melt-quenched amorphous Y$_{0.4}$O$_{0.6}$, substitutional Au impurity at the Y site, mean over sites | DFT-HSE06 (remark: this method missed its lab check; a learned potential made the glass) | vertical level above valence band (charge 0 to -1) 4.44 eV | vertical level below conduction band (charge 0 to -1) 0.75 eV | vertical level above valence band (charge -1 to 0) 0.75 eV | vertical level below conduction band (charge -1 to 0) 4.45 eV | vertical level above valence band (charge -1 to -2) 3.81 eV | vertical level below conduction band (charge -1 to -2) 1.39 eV
melt-quenched amorphous Al$_{0.25}$Hf$_{0.125}$O$_{0.625}$, substitutional P impurity at the Al site, mean over sites | DFT-HSE06 (remark: this method missed its lab check; a learned potential made the glass) | vertical level above valence band (charge +1 to +2) 1.19 eV | vertical level below conduction band (charge +1 to +2) 4.58 eV | vertical level above valence band (charge +1 to 0) 5.08 eV | vertical level below conduction band (charge +1 to 0) 0.68 eV | vertical level above valence band (charge 0 to +1) 0.33 eV | vertical level below conduction band (charge 0 to +1) 5.40 eV
amorphous TiO2, Bi on Ti's site, mean over sites | DFT-HSE06 (remark: this method missed its lab check; a learned potential made the glass) | vertical level above valence band (charge -1 to 0) 0.45 eV | vertical level below conduction band (charge -1 to 0) 3.79 eV
amorphous ZrO2, As on Zr's site, mean over sites | DFT-HSE06 (remark: this method missed its lab check; a learned potential made the glass; only 1 of 6 sites gave a value) | vertical level above valence band (charge +1 to 0) 5.00 eV | vertical level below conduction band (charge +1 to 0) 0.26 eV